DFT results

formula  symmetry  system  theory  remark  surface energy [J/m2]
Rb3BiSe3  No. 198  (100) surface, terminated by Se over Rb  r2SCAN+rVV10  -  0.29
CaMgAl  No. 189  (10-10) surface, 13.5 Å thick  WC  doubtful: it includes the strain energy of another functional's geometry  1.04
IrTe3  Im-3  (100) surface  r2SCAN+rVV10  -  0.18
Ba2Ge2Te5  No. 33  (011) surface  r2SCAN+rVV10  -  0.43
Sr3N2  No. 206  (110) surface  r2SCAN+rVV10  may be polar  0.82
Zn3N2  Ia-3  (111) surface, ending in 3 Zn over 6 Zn, 3 Zn and 6 N  DFT-r2SCAN  -  0.87
TaW5Mo4  No. 123  (110) surface, 8.9 Å thick  DFT-r2SCAN  -  3.28
PbSiF6  No. 148  (01-12) surface  DFT-r2SCAN  -  0.19
WNiPt  No. 15  (100) surface, spin-unpolarized  DFT-r2SCAN  -  2.42
Sr2Ir  No. 225  (110) surface, 7.6 Å thick  DFT-HSE06  doubtful: it includes the strain energy of another functional's geometry  0.63
Hf5Si3N  No. 193  (0001) surface  DFT-PBEsol  -  2.34
Ir3Pt  No. 123  (110) surface, 3.8 Å thick  DFT-PBEsol  -  2.99
Al2C  No. 164  (11-20) surface, 6.2 Å thick  DFT (LDA)  doubtful: it includes the strain energy of another functional's geometry  2.05
RhAuSn2  No. 164  (11-20) surface, 10.4 Å thick  r2SCAN+rVV10  doubtful: it includes the strain energy of another functional's geometry  1.28
PtSn4  No. 125  (001) surface, 11.2 Å thick  PET-OMAD-S (machine-learned potential)  -  0.44
two-layer pseudowollastonite (CaSiO3)  -  (11-1) surface, terminated by Ca over O, SiO, O and Ca  DFT-r2SCAN  -  0.94
Hf6NiAlSb  P-6  (11-21) surface, no spin  DFT-r2SCAN  -  1.89
CsSrSiO3(OH)  P21  (100) surface  DFT-r2SCAN  -  0.31
Ag2In  I41/amd  (001) surface, 12.6 Å film  DFT-r2SCAN  -  0.71
ordered AgIn0.5Ga0.5TeSe  No. 1  (001) surface  DFT-r2SCAN  -  0.31
Sr2Pd2Sb  No. 15  (101) surface  DFT-r2SCAN  -  0.68
Ag3NbS4  No. 215  (311) surface  DFT-r2SCAN  may be polar  0.48
NiBi2O6  No. 136  (001) surface, 19.5 Å thick  PET-OMat-S (machine-learned potential)  -  1.61
Zr2N2Se  No. 194  (10-11) surface, 12.2 Å thick  DFT-r2SCAN  -  1.74
Ru4Pt3  No. 139  (110) surface, 5.7 Å thick  DFT-PBEsol  -  2.99
Hf2Ni  I4/mcm  (310) surface, no spin  DFT-r2SCAN  -  2.08
ZnPd3Se4  No. 218  (211) surface  DFT-r2SCAN  -  0.73
SrLu2O4  No. 62  (001) surface  DFT-r2SCAN  -  1.12
CoIr14Ga16  No. 225  (110) surface, spin-unpolarized  DFT-r2SCAN  -  1.30
SrLaAgSe3  No. 11  (100) surface, 15.3 Å thick  DFT-r2SCAN  doubtful: it includes the strain energy of another functional's geometry  0.72
Sr2IrIn2As3  No. 187  (10-13) surface  DFT-r2SCAN  -  0.75
Sr4Bi3  No. 220  (100) surface  r2SCAN+rVV10  -  0.68